Zn2MnWN4 [I-42m] / r2SCAN and HSE06 / ε(0) 12.3
Ba3GaN3 [P63/m] / r2SCAN / ε(0) 19.1
AlSb [P4<sub>2</sub>/mnm, #136] / r2SCAN / ε(0) 11.0; vs expt.: AlSb (F-43m): static permittivity 11.22 (298 K)
Ag<sub>3</sub>ZnF<sub>6</sub> [P2<sub>1</sub>/c, #14] / r2SCAN and HSE06 / ε(0) 9.3
Er3NiGaS7 [P63] / r2SCAN and HSE06 / ε(0) 14.9
Rh2O3(II)-type In<sub>2</sub>O<sub>3</sub>, -0.75% uniaxial strain along [010] / r2SCAN+D4 / ε(0) 13.4
wurtzite GaN / PBE / ε(0) 10.9; vs expt.: static permittivity 9 (hexagonal, 298 K)
LiGdCl<sub>4</sub> [I4<sub>1</sub>/a, #88] / r2SCAN and HSE06 / ε(0) 9.3
TlClO<sub>3</sub> [R3m, #160] / r2SCAN / ε(0) 15.6
InAlPAs [Pmm2], -1.5% uniaxial strain along [001] / PBEsol (remark: doubtful) / ε(0) 13.1
CaMgVO<sub>4</sub>F [C2/c, #15] / r2SCAN / ε(0) 11.7
C<sub>2</sub>H<sub>10</sub>N<sub>2</sub>Nd<sub>2</sub>O<sub>16</sub>S<sub>4</sub> [P-1, #2] / r2SCAN and r2SCAN+rVV10 / ε(0) 7.0
ordered TiRhAs<sub>0.5</sub>P<sub>0.5</sub> [P-4m2, #115] / r2SCAN+D3(BJ) (remark: doubtful) / ε(0) 23.8
NdBi<sub>2</sub>O<sub>4</sub>I [P4/mmm, #123] / r2SCAN / ε(0) 30.1
ZrWO<sub>4</sub> [I4<sub>1</sub>/amd, #141] / r2SCAN+U, with HSE06's ε∞ / ε(0) 22.8
KZn2HP2O8 [P-1] / r2SCAN / ε(0) 5.5
YAlO<sub>3</sub> [Imma, #74] / PBEsol / ε(0) 23.7; vs expt.: YAlO3 (Pnma): static permittivity 16 (300 K, at 10 GHz)
Ca<sub>3</sub>CdO<sub>4</sub> [Pm-3m, #221] / r2SCAN / ε(0) 15.2
Pd2P4S11O [P2] / r2SCAN / ε(0) 9.0
Mg4SiGeO8 [P3m1] / r2SCAN / ε(0) 7.8
EuI2 [P21/c] / r2SCAN+rVV10 and HSE06 / ε(0) 7.7
Sr<sub>5</sub>CaTe<sub>6</sub> [C2/m, #12] / r2SCAN and r2SCAN+rVV10 / ε(0) 10.5
LaYV<sub>2</sub>O<sub>8</sub> [I-4, #82], -3% biaxial strain in the (100) plane / r2SCAN / ε(0) 16.6
FO4RbS [P-1] / r2SCAN / ε(0) 5.0
Na<sub>2</sub>MnSiO<sub>4</sub> [Pc, #7] / r2SCAN+U and HSE06 / ε(0) 5.6
KAgF<sub>6</sub> [R-3m, #166], at 1.5 GPa / r2SCAN / ε(0) 4.8
CdGaSbSe [R3m, #160] / r2SCAN and r2SCAN+rVV10 / ε(0) 12.8
BeCdGeS4 [I-4] / r2SCAN / ε(0) 9.0
Cs<sub>2</sub>PtH<sub>6</sub> [Fm-3m, #225] / r2SCAN / ε(0) 5.4
BaAgBiSe<sub>3</sub> [P2<sub>1</sub>/m, #11] / r2SCAN and r2SCAN+rVV10 / ε(0) 31.6
MnSe<sub>2</sub>O<sub>5</sub> [C2/c, #15] / r2SCAN+U and HSE06 / ε(0) 10.0
TlGa<sub>4</sub>AlP<sub>6</sub> [P3m1, #156] / r2SCAN (remark: doubtful) / ε(0) 12.4